First-principles data

[r²SCAN+rVV10] HfSbPS6 [P2_1/c]: mass density = 3.87 g/cm^3, decomposition energy (negative if stable) = 69 meV atom⁻¹, atomisation energy per atom = 4.24 eV atom⁻¹
[HSE03] HgGa2Te2Se2 [P1]: calculated smallest valence-to-conduction band gap at the same k-point = 1.366 eV, harmonic average of the effective mass of holes over crystal directions = 0.267 m₀
[r2SCAN] TaPd4Cu [C2/m]: imaginary part of the interband dielectric function at 0.5 eV = 35, imaginary part of the interband dielectric function at 0.75 eV = 32, imaginary part of the interband dielectric function at 1 eV = 31, imaginary part of the interband dielectric function at 1.25 eV = 28, imaginary part of the interband dielectric function at 1.5 eV = 29, imaginary part of the interband dielectric function at 2 eV = 29
[PBEsol+D3] Ca4Mg2Sb3As [Cm] (remark: doubtful: it includes the strain energy of another functional's geometry): enthalpy of formation = -0.95 eV atom⁻¹
[r²SCAN+rVV10 with HSE06 band edges] I-42d AgAlSe2(101) on Cmc21 Y3GaO6(110): valence-band edge of AgAlSe2 above that of Y3GaO6 = 2.07 eV, conduction-band edge of AgAlSe2 above that of Y3GaO6 = -1.05 eV
[r2SCAN] LaPdPO [P4/nmm]: 3p orbital population per P atom (occupied states) = 3.7, occupied P 3p band center relative to the Fermi level = -3.84 eV, 2p orbital population per O atom (occupied states) = 4.7, occupied O 2p band center relative to the Fermi level = -4.01 eV
[PBEsol on HSE06 bands with spin–orbit coupling] GeSi3 [P-6m2], biaxially strained by -3% in the (0001) plane (remark: doubtful): hole mobility at 300 K averaged over x, y and z = 3829 cm²/Vs, average hole mobility in the strained plane at 300 K = 5033 cm²/Vs
[r²SCAN+rVV10] NbVCSe2 [P3m1]: real relative permittivity (n² − k²) at 633 nm = 9.4, ε″(633 nm) = 16
[PBEsol+D3] Na2SiGeH6 [Pm]: harmonic average of the effective mass of holes over crystal directions = 0.756 m₀
[r2SCAN] Sc4IrGa12 [Im-3m]: Sc 3d contribution to N(E_F) in states per eV per Sc atom = 0.42, Ir 5d contribution to N(E_F) in states per eV per Ir atom = 0.28, Ga 4s contribution to N(E_F) in states per eV per Ga atom = 0.045, Ga 4p contribution to N(E_F) in states per eV per Ga atom = 0.15
[r2SCAN] Ag2Al2TeS3 (20-1) surface [C2], top layer Ag, then S, from the bulk band edges: valence band maximum below the vacuum level = 5.86 eV
[r2SCAN] zinc-blende CdTe, interstitial sodium diffusion, singly positive (remark: this method missed its lab check): three-dimensional diffusion barrier = 0.59 eV
[r2SCAN] Na3Ag3ZnF8 [R-3m]: E above hull = 21 meV atom⁻¹, atomisation energy per atom = 3.51 eV atom⁻¹, mass density = 4.82 g/cm^3
[PBEsol] CsNaPtAs2 [Cmcm], (100) surface, 13.6 Å film: valence band maximum below the vacuum level = 2.62 eV
[r2SCAN] NbGaAl2 [I-4m2]: elastic constant C11 = 266 GPa, elastic constant C12 = 99.6 GPa, elastic constant C13 = 54.0 GPa, elastic constant C33 = 287 GPa, elastic constant C44 = 109 GPa, elastic constant C66 = 138 GPa
[r2SCAN] Fe3Pd6Pt [P2_1/m]: magnetic moment = 1.23 μ_B/atom